{"compound": "BaPt₃P₃", "space_group": "Pm3̄n", "method": "DFT-r2SCAN", "unit cell volume (14 atoms) [Å³]": 289.0}